* LiSr2RuO6 (space group I4/m): r²SCAN volume of the unit cell 238.0 Å³, number of formula units Z 2, volume per atom 11.90 Å³
* ZnTe (space group P63/mmc): r2SCAN+SOC cell volume V 95.05 Å³, number of formula units Z 2, volume per atom 23.76 Å³
* potassium hexaiodotellurate (space group #225): PBEsol unit cell volume 1504 Å³, number of formula units Z 4
* CdZn4S5 (space group #119): PET-OMAD-S (machine-learned potential) volume of the unit cell 404.7 Å³, number of formula units Z 2, volume per atom 20.23 Å³
* NaCaFeF6 (space group #150): r2SCAN+U conventional cell volume (27 atoms) 371.0 Å³, volume per atom 13.74 Å³
* PbGe9 (space group I-4m2): r²SCAN unit-cell volume (Z = 2) 489.9 Å³
* HoNiGa (space group #62): r²SCAN cell volume V 208.7 Å³, number of formula units Z 4
* NbMn (space group #221): r²SCAN cell volume (2 atoms) 28.42 Å³
* rutile-type tantalum dioxide: SevenNet-0 (machine-learned potential) unit-cell volume (Z = 2) 71.85 Å³
* Cs2Sn4Cl5Br5 (space group Cm): LDA unit cell volume 929.5 Å³, number of formula units Z 2, volume per atom 29.05 Å³
* CsHgBrI2 (space group P21/m): r²SCAN conventional cell volume (10 atoms) 468.4 Å³
* Bi2Fe2O5 (space group #64): r2SCAN+U+rVV10 unit cell volume (72 atoms) 1027 Å³, volume per atom 14.27 Å³